| compound | symmetry | method | result |
|---|---|---|---|
| K2TlRhCl8 | P2/m | r2SCAN+rVV10 | unit-cell volume 327.7 Å³; number of atoms in the cell 12 |
| MgHg2Te3 | P3m1 | DFT (PBEsol) | unit-cell volume (Z = 1) 204.7 Å³; volume per atom 34.12 Å³ |
| WRu3Ge4 | R3 | SevenNet-l3i5 (machine-learned potential) | unit cell volume (hexagonal axes, Z = 3) 359.9 Å³; volume per atom 15.00 Å³ |
| Ir4Co5Ni | P-6m2 | DFT (PBEsol) | volume of the unit cell (10 atoms) 121.9 Å³ |
| NaPd6TlB2 | P6/mmm | r2SCAN meta-GGA | conventional cell volume (10 atoms) 148.9 Å³ |
| Cs2Li2HfSe4 | C222 | vdW-DF2 | unit cell volume 610.1 Å³; number of formula units Z 2; volume per atom 33.90 Å³ |
| CoAuCu | P3m1 | HISS | unit cell volume (Z = 1) 43.81 Å³ |
| WN | P63mc | DFT (PBEsol) | unit-cell volume 46.19 Å³; number of formula units Z 2 |
| beta-tin-type indium(III) antimonide | - | r2SCAN meta-GGA | conventional cell volume 110.3 Å³; number of formula units Z 2 |
| Y3Sb2P | Immm | DFT (PBEsol) | cell volume V 316.0 Å³; number of atoms in the cell 12; volume per atom 26.33 Å³ |
| Tl2Ba2USe6 | C2/m | r2SCAN+rVV10 | unit cell volume (Z = 2) 761.0 Å³ |
| BaCdI4 | C2/c | HSE06+D3 | volume of the unit cell (Z = 4) 949.2 Å³ |
| Cs4NdAc3S8 | R-3m | r2SCAN+rVV10 | unit cell volume (hexagonal axes, Z = 3) 1617 Å³ |
| LiAuAl2 | Fm-3m | r2SCAN meta-GGA | volume of the unit cell (Z = 4) 238.2 Å³ |
| YAg2Si2 | I4/mmm | DFT (PBEsol) | cell volume V 178.5 Å³; number of atoms in the cell 10 |
| PbZn5Se3Te3 | P3m1 | DFT (PBEsol) | unit cell volume 325.3 Å³; number of formula units Z 1; volume per atom 27.11 Å³ |
| Ga3Al2P4Sb | R3m | optPBE-vdW | cell volume (hexagonal axes) 681.3 Å³; number of atoms in the cell 30; volume per atom 22.71 Å³ |
| Lu2PdAg | P4/mmm | r2SCAN meta-GGA | cell volume (4 atoms) 84.18 Å³ |
| BaSrIn4O8 | Pm | r2SCAN meta-GGA | cell volume (14 atoms) 214.7 Å³; volume per atom 15.33 Å³ |
| La6ZnSnN2 | Fm-3m | r2SCAN meta-GGA | conventional cell volume (Z = 4) 1062 Å³; volume per atom 26.54 Å³ |
| MnCo2Pt | P-6m2 | r2SCAN meta-GGA | unit-cell volume 52.12 Å³; number of atoms in the cell 4 |
| chalcopyrite CaGeN2 | - | r2SCAN meta-GGA | volume of the conventional unit cell (16 atoms) 211.7 Å³ |
| fergusonite yttrium orthoniobate | - | DFT (PBEsol) | cell volume 289.9 Å³; number of formula units Z 4 |
| wurtzite aluminium antimonide | P6_3mc | PET-OMat-S (machine-learned potential) | conventional cell volume 120.9 Å³; number of formula units Z 2; volume per atom 30.23 Å³ |